First-principles data

| compound | symmetry | method | result |
|---|---|---|---|
| L12 Pt3Zn | Pm-3m | DFT (PBEsol) | conventional cell volume 58.16 Å³; number of formula units Z 1; volume per atom 14.54 Å³ |
| Ge₃MoO₆ | P-1 | r2SCAN+U | conventional cell volume (20 atoms) 303.8 Å³; volume per atom 15.19 Å³ |